Calculated properties

Within r²SCAN, cubic Mg₃P₂ (at 300 K) is found to have a lattice contribution to thermal conductivity in the isotopically pure limit of 7.1 W/(m K), a ρc_v of 1.69 MJ/(m³ K), a heat-capacity-weighted mean anharmonic linewidth relative to frequency (%) of 1.0 and a third-order force as a percentage of the second-order force for classical thermal displacements of 19.